First-principles data

With DFT-r2SCAN, we obtain for WAlSi glass (atomic ratio W:Al:Si = 65:6:29) (remark: a learned potential made the glass; some cells are partly ordered) a Kubo–Greenwood electrical resistivity at 300 K of 186 μΩ cm.